First-principles data

## Lu2Mn12P7 in P-6, (10-10) face
PET-MAD, on structures that it relaxed and DFT didn't results
remark: on the Mn2P side of (10−10), with the saddle 1.02 eV below the gas
dissociative adsorption barrier of gas-phase H2 (MLIP, on MLIP-relaxed structures): 0.00 eV